DFT results

## BaNiO2 (space group Cmcm)
r2SCAN+U results
unit cell volume: 251.2 Å³
number of formula units Z: 4